Calculated properties

Q: What does HSE06+D3 give for Al2GaSe3 (space group C2/m)?
A: The average distance from the Se site to its 3 nearest neighbors is 2.457 Å.